According to r²SCAN, In2N4ScY (No. 12) (remark: doubtful) has a reciprocal of the direction-averaged inverse hole effective mass of 0.436 m_0.
At the r²SCAN level, ordered MgMo0.75W0.25N2 (No. 44) ((001) plane strained biaxially by -3%, remaining dimensions unchanged) shows a reciprocal of the direction-averaged inverse hole effective mass of 0.362 m_0, a strain energy per atom of 40.00 meV per atom and a half-trace of the in-plane stress tensor (compression negative) of -23.26 GPa.
According to r2SCAN+D3(BJ), CdSnS3 (R-3) has a reciprocal of the direction-averaged inverse hole effective mass of 0.806 m_0.
At the GAM level, MgPbP2 (I-42d) shows a reciprocal of the direction-averaged inverse hole effective mass of 0.245 m_0, an isotropic shear modulus μ (Hill approximation) of 26.97 GPa, a Hill-averaged Young's modulus of 68.10 GPa, a second-order elastic constant C11 of 70.68 GPa and a second-order elastic constant C12 of 35.99 GPa.
According to PBEsol, ordered In0.6Al0.2Ga0.2P0.4As0.6 (No. 6) (remark: doubtful: the gap is so narrow that the bands may be inverted) has a reciprocal of the direction-averaged inverse hole effective mass of 0.070 m_0.
According to PBEsol, ScInGaAlAs4 (Pm) (at 1 GPa) has a reciprocal of the direction-averaged inverse hole effective mass of 0.139 m_0.
At the r2SCAN+D3(BJ) level, HfSSe5Sn2 (No. 156) shows a reciprocal of the direction-averaged inverse hole effective mass of 0.556 m_0.
At the PBEsol level, CaMg3PAsI2 (Pm) shows a reciprocal of the direction-averaged inverse hole effective mass of 0.345 m_0, a maximum zone-centre vibrational frequency of the computational cell of 314.4 cm-1 and a mixing energy relative to Ca4PAsI2 and Mg4PAsI2 in the P2/m structure of -8.171 meV per atom.